With r2SCAN, we obtain for KPO3NH3 in P21/c (at 300 K) a lattice heat diffusivity of 0.90 mm²/s and a volumetric heat capacity at constant volume of 1.78 MJ/(m³ K).